Formula; Space group; Case; Functional; Remark; Result
Hf3GeO8; P-43m, no. 215; interstitial H (H(i)); DD-RSH-CAM; -; "(−1/+1) CTL above the VBM 5.10 eV; (−1/+1) CTL below the CBM 2.11 eV"
CaBi4O9; P2/c, no. 13; O-site F (F(O)), Wyckoff position 4g (0.27, 0.05, 0.95); r²SCAN with HSE06 band edges; further charges may be stable; "(−1/+1) CTL above the VBM 1.28 eV; (−1/+1) CTL below the CBM 0.91 eV"
ZnSiAsP; Cc, no. 9; vacant P site (Vac(P)); r²SCAN with HSE06 band edges; -; "(−1/+1) CTL above the VBM 0.96 eV; (−1/+1) CTL below the CBM 0.85 eV"
Cu2ZnIn2S5; Cm, no. 8; antisite In on the Zn sublattice (In(Zn)); HSE06; -; "(0/+1) CTL above the VBM 1.14 eV; (0/+1) CTL below the CBM 0.02 eV"
CdIn4P4Se; R3m, no. 160; In-site Sn (Sn(In)), 3a site at (0, 0, 0.8); HSE06; -; "(0/+1) CTL above the VBM 1.25 eV; (0/+1) CTL below the CBM 0.00 eV"
SrCuSF; P4/nmm, no. 129; antisite F on the S sublattice (F(S)); HSE06; -; "(−1/+1) CTL above the VBM 1.41 eV; (−1/+1) CTL below the CBM 1.46 eV"
θ-Al2O3; C2/m; Si on Al's site next to a vacancy of Al; PBE0; "the host may rearrange around Si_Al–v_Al(+1); the host may rearrange around Si_Al–v_Al(0)"; (0/+1) CTL above the VBM 1.02 eV
SrSi6N8; Imm2, no. 44; N-site C (C(N)), crystallographic site 4d, (x, y, z) = (0, 0.32, 0.14); r²SCAN with HSE06 band edges; -; "(0/+1) CTL above the VBM 0.49 eV; (0/+1) CTL below the CBM 3.96 eV; (−1/0) CTL above the VBM 1.64 eV; (−1/0) CTL below the CBM 2.82 eV"
t-lanthanum orthovanadate; -; vanadium-site Cr (Cr(V)); HSE06; -; "(0/+1) CTL above the VBM 2.49 eV; (0/+1) CTL below the CBM 2.10 eV; (−1/0) CTL above the VBM 3.07 eV; (−1/0) CTL below the CBM 1.52 eV"
trigonal potassium fluorogermanate; -; Ge self-interstitial (Ge(i)); HSE06; -; "(0/+2) CTL above the VBM 5.02 eV; (0/+2) CTL below the CBM 3.72 eV"
wurtzite BeO; P63mc; Li on Be's site next to interstitial H; PBE0; -; "(0/+1) CTL above the VBM 0.51 eV; (−2/0) CTL above the VBM 6.70 eV"
SrSc2(SeO3)4; P-1; Sr on Sc's site, site 1e at 0.5 0.5 0; DD-RSH-CAM; further charges may be stable; "(−1/0) CTL above the VBM 1.65 eV; (−1/0) CTL below the CBM 5.78 eV"
dipotassium telluride; Fm-3m, no. 225; K-site Pm (Pm(K)); HSE06; "further charges may be stable; 4f levels left out"; "(+1/+2) CTL above the VBM 2.26 eV; (+1/+2) CTL below the CBM 0.74 eV"
Ag2In2SeS3; C2; F on Se's site; r²SCAN+rVV10 with HSE06 band edges; -; "(0/+1) CTL above the VBM 1.33 eV; (0/+1) CTL below the CBM 0.02 eV; (−1/0) CTL above the VBM 1.33 eV; (−1/0) CTL below the CBM 0.02 eV"
Li7TaO6; R3, no. 146; Li-site Ni (Ni(Li)), Wyck. 9b, frac. coords. 0.02 0.73 0.56; DD-RSH-CAM; further charges may be stable; "(+2/+3) CTL above the VBM 0.71 eV; (+2/+3) CTL below the CBM 7.47 eV; (+1/+2) CTL above the VBM 1.05 eV; (+1/+2) CTL below the CBM 7.13 eV; (0/+1) CTL above the VBM 5.98 eV; (0/+1) CTL below the CBM 2.20 eV"
Bi3GaS6; Cmc21; interstitial H; r²SCAN+rVV10 with HSE06 band edges; -; "(−1/+1) CTL above the VBM 1.65 eV; (−1/+1) CTL below the CBM 0.50 eV"